We ran vdW-DF3-opt1 on Al8AuGa4La2Pt (I4/mmm, No. 139) and found that its unit-cell volume is 610.6 Å³ and its number of formula units Z is 2.

When CInZr2 (R3m, No. 160) is calculated with PET-OMAD-S (machine-learned potential), the cell volume V (hexagonal axes, 12 atoms) is 214.6 Å³.

We ran DFT (r2SCAN) on Al3As2InP2 (Cm, No. 8) and found that its cell volume V is 366.4 Å³, its number of atoms in the cell is 16 and its volume per atom is 22.90 Å³.

We ran SevenNet-l3i5+D3(BJ) (machine-learned potential) on ilmenite-type LiNbO3 (R-3) and found that its cell volume (hexagonal axes, 30 atoms) is 336.5 Å³.